DFT results

NpLi2K2Se4 (C2/m, No. 12) by r²SCAN+rVV10 => E_hull 0.0 meV per atom, crystal binding energy relative to isolated atoms 3.88 eV/atom, crystal density 4.62 g/cm3, DFT+SOC formation energy -1.561 eV/atom